First-principles data

MACE-MPA-0 (machine-learned potential) run on InAlAgLa [#216] finished: unit cell volume = 371.9 Å³, number of formula units Z = 4
r2SCAN run on Eu2HBO5 [#1] finished: unit cell volume = 105.6 Å³, number of atoms in the cell = 9
LDA run on GaAl2PdSr2 [#187] finished: unit cell volume (6 atoms) = 145.8 Å³
PBE+D4 run on Li6NBr3 [Fm-3m] finished: unit cell volume = 705.6 Å³, number of atoms in the cell = 40
r2SCAN+rVV10 run on Ga2CuTe4 [#82] finished: unit cell volume = 400.8 Å³, number of formula units Z = 2
SevenNet-0 (machine-learned potential) run on Sn3Ag8 [#12] finished: unit cell volume (22 atoms) = 435.6 Å³
r2SCAN run on AlIn3Sb2As2 [#5] finished: unit cell volume = 481.7 Å³, number of formula units Z = 2, volume per atom = 30.11 Å³
PBEsol run on CaCdC2O6 [R-3] finished: unit cell volume (hexagonal axes) = 355.1 Å³, number of atoms in the cell = 30